At the r²SCAN level, HfTaNb4 [C2/m] shows a single-crystal elastic constant C46 of -4.2 GPa.
According to a learned potential, a-Si0.66La0.34O1.67N0.11 has a density ρ of 3.830 g cm⁻³, an atomic density of 68.155 atoms/nm³ and a mean coordination of the cations of 5.038.
According to HSE, CdLiO4P [I-4, No. 82] has a calculated band gap of 5.07 eV.
At the r²SCAN level, GaV3O9 [C2/c] shows a Fröhlich coupling constant α for electrons of 4.63, an electron polaron binding energy of 357 meV, a polaron-renormalized electron effective mass of 13 m_e and an average LO phonon energy of 72 meV.